First-principles data

Task: estimate the MACE-MPA-0 (machine-learned potential) result for Zr3GaN in Cmcm.
Answer: unit cell volume (Z = 4) 340.1 Å³ and volume per atom 17.01 Å³

Task: estimate the optB88-vdW result for AgPtCu in P4/nmm.
Answer: unit cell volume (6 atoms) 90.08 Å³

Task: estimate the MACE-MPA-0 (machine-learned potential) result for LaZnGa3 in I-4m2.
Answer: unit cell volume (Z = 2) 202.0 Å³ and volume per atom 20.20 Å³

Q: What does PBEsol give for Ti5Zn4Ga in P4/mmm?
A: The unit cell volume is 148.7 Å³ and the number of atoms in the cell is 10.